Calculated properties

formula  symmetry  theory  result
Bi₂CeCs₂Se₆  No. 12  r2SCAN+rVV10  average Bader volume per Cs atom 39.0 Å³; average Bader volume per Ce atom 19.7 Å³; average Bader volume per Bi atom 23.8 Å³; average Bader volume per Se atom 37.9 Å³
Au₅Cu₅Pd₂  No. 12  DFT (r2SCAN)  average Bader volume per Pd atom 15.7 Å³; average Bader volume per Cu atom 11.3 Å³; average Bader volume per Au atom 17.7 Å³
Fe2PdPt4Cu  P4mm  DFT (r2SCAN)  average Bader volume per Fe atom 9.9 Å³; average Bader volume per Pd atom 14.3 Å³; average Bader volume per Pt atom 17.2 Å³; average Bader volume per Cu atom 10.2 Å³
Co₂In₃La₃  No. 189  DFT (r2SCAN)  average Bader volume per La atom 23.9 Å³; average Bader volume per Co atom 21.6 Å³; average Bader volume per In atom 30.5 Å³
Ir₂Mg₂Zn  No. 127  DFT (r2SCAN)  average Bader volume per Mg atom 5.8 Å³; average Bader volume per Ir atom 27.9 Å³; average Bader volume per Zn atom 15.2 Å³
Ti4CoZn  P4/mmm  DFT (r2SCAN)  average Bader volume per Ti atom 13.5 Å³; average Bader volume per Co atom 18.0 Å³; average Bader volume per Zn atom 19.3 Å³
K4LiRh3O8  R-3m  DFT (r2SCAN)  average Bader volume per K atom 15.9 Å³; average Bader volume per Li atom 3.2 Å³; average Bader volume per Rh atom 12.0 Å³; average Bader volume per O atom 12.1 Å³
O₄PrTa  No. 14  DFT (r2SCAN)  average Bader volume per Pr atom 16.9 Å³; average Bader volume per Ta atom 9.1 Å³; average Bader volume per O atom 13.7 Å³